{"formula": "clinopyroxene MgGeO3", "sg": "C2/c", "case": "(110) surface", "xc": "DFT-r2SCAN", "valence band maximum below the vacuum level [eV]": 7.25}